compound, space group, experiment, theory, result
Ti2MoRu, P4/mmm, -, r²SCAN, shear modulus μ 78.2 GPa; Young's modulus 208 GPa; transverse contraction ratio 0.33; calculated density 8.08 g cm⁻³; incompressibility K 204 GPa; elastic anisotropy index Aᵁ 0.17
rhombohedral CaGeB2O6, R-3, -, r²SCAN, shear modulus μ 75 GPa; Young's modulus 192 GPa
C11H12O5S, P-1, -, r2SCAN+rVV10, shear modulus μ 5.8 GPa; Young's modulus 15.4 GPa; transverse contraction ratio 0.33; calculated density 1.59 g cm⁻³; incompressibility K 13.4 GPa; elastic anisotropy index Aᵁ 3.2
monoclinic Sc6SeS5, C2/m, -, r²SCAN, shear modulus μ 55.8 GPa; Young's modulus 141 GPa; transverse contraction ratio 0.27; calculated density 3.88 g cm⁻³; incompressibility K 102 GPa; elastic anisotropy index Aᵁ 1.4
monoclinic WSrN3, P21/c, -, r²SCAN, shear modulus μ 44 GPa; Young's modulus 112 GPa
tetragonal Pd9MnZr2, P4/mmm, -, r²SCAN, shear modulus μ 77.1 GPa; Young's modulus 202 GPa; transverse contraction ratio 0.31; calculated density 10.6 g cm⁻³; incompressibility K 174 GPa; elastic anisotropy index Aᵁ 0.46
Sc2Pd3Sn, P-3m1, -, r²SCAN, shear modulus μ 41 GPa; Young's modulus 112 GPa
GaAl2As3, Cc, -, r²SCAN, shear modulus μ 46 GPa; Young's modulus 114 GPa
orthorhombic Ti4SiC2, Cmcm, -, r²SCAN, shear modulus μ 123 GPa; Young's modulus 303 GPa; transverse contraction ratio 0.23; calculated density 4.55 g cm⁻³; incompressibility K 189 GPa; elastic anisotropy index Aᵁ 0.36
triclinic PaMn3O6, P1, -, r²SCAN, shear modulus μ 43 GPa; Young's modulus 116 GPa
tetragonal FeYGe, P4/nmm, -, r²SCAN, shear modulus μ 59 GPa; Young's modulus 146 GPa
orthorhombic copper aluminate, Imma, -, r2SCAN+U, shear modulus μ 105 GPa; Young's modulus 271 GPa
tetragonal VHfScSiO8, I-4m2, -, r²SCAN, shear modulus μ 82 GPa; Young's modulus 216 GPa
Ruddlesden-Popper Al2La2SrO7, -, "shear modulus 100 GPa, Poisson's ratio 0.203, bulk modulus 137 GPa", r²SCAN, shear modulus μ 97.4 GPa; Young's modulus 247 GPa; transverse contraction ratio 0.27; calculated density 6.09 g cm⁻³; incompressibility K 176 GPa; elastic anisotropy index Aᵁ 0.59
LaCuAu4Al2, R-3m, -, r²SCAN, shear modulus μ 36.7 GPa; Young's modulus 99.1 GPa; transverse contraction ratio 0.35; calculated density 11.4 g cm⁻³; incompressibility K 109 GPa; elastic anisotropy index Aᵁ 1.4
rhombohedral Bi4Y5Se, R-3m, -, r2SCAN+rVV10, shear modulus μ 39 GPa; Young's modulus 98 GPa